{"compound": "Ta4Nb7", "space_group": "P-1", "system": "at 6 GPa", "method": "r2SCAN", "largest Ta–ligand distance in the first coordination shell [angstrom]": 2.859, "(V − V_0)/V_0 [%]": -3.008}